formula & space group & functional & result \\
\hline
La2Ru3CoPb4 & P-4m2 & vdW-DF3-opt2 & volume of the conventional unit cell (10 atoms) 230.8 Å³; volume per atom 23.08 Å³ \\
trigonal Ni$_4$In$_3$Sn$_2$Sb & P3m1 & r²SCAN & volume of the conventional unit cell 186.5 Å³; number of formula units Z 1 \\
InGaAs2 & P3m1 & GGA-PBEsol & volume of the conventional unit cell 101.6 Å³; number of formula units Z 1; volume per atom 25.40 Å³ \\
MgCdZn2S4 & R3m & PET-OMAD-S (machine-learned potential) & volume of the conventional unit cell (hexagonal axes) 513.1 Å³; number of formula units Z 3; volume per atom 21.38 Å³ \\
orthorhombic Mg$_8$Au$_2$Al & Imm2 & r²SCAN & volume of the conventional unit cell 434.9 Å³; number of formula units Z 2 \\
monoclinic LiTaSe$_3$ & C2 & r²SCAN & volume of the conventional unit cell (20 atoms) 469.8 Å³ \\
tetragonal ordered Hf$_{0.75}$Ti$_{0.25}$O$_2$ & P4/mmm & GGA-PBE & volume of the conventional unit cell (12 atoms) 126.5 Å³; volume per atom 10.54 Å³ \\
rhombohedral cesium hexafluorobromate & R$\bar{3}$m & PET-MAD-S 1.6 (machine-learned potential) & volume of the conventional unit cell (hexagonal axes) 440.7 Å³; number of formula units Z 3 \\
silicon-III & - & modified Tersoff (force field) & volume of the conventional unit cell 289.8 Å³; number of atoms in the cell 16 \\
cubic Na$_3$LiF$_4$ & Pm$\bar{3}$m & r2SCAN+rVV10 & volume of the conventional unit cell 89.17 Å³; number of formula units Z 1 \\
monoclinic AgAlSSe & Cc & PET-MAD-S 1.6 (machine-learned potential) & volume of the conventional unit cell (Z = 4) 365.2 Å³; volume per atom 22.82 Å³ \\
trigonal Si$_4$C$_3$Ge & P3m1 & rev-vdW-DF2 & volume of the conventional unit cell (Z = 1) 106.9 Å³ \\
cubic Ta$_2$Rh$_6$B & Fm$\bar{3}$m & r²SCAN & volume of the conventional unit cell (Z = 4) 493.6 Å³ \\
rhombohedral YTl$_2$InCl$_6$ & R3 & AM05 & volume of the conventional unit cell (hexagonal axes, 30 atoms) 1019 Å³ \\
hexagonal GdAgGe & P$\bar{6}$2m & r²SCAN & volume of the conventional unit cell (Z = 3) 189.9 Å³ \\
pyrite-type ruthenium ditelluride & - & GGA-PBE & volume of the conventional unit cell 273.1 Å³; number of formula units Z 4; volume per atom 22.76 Å³ \\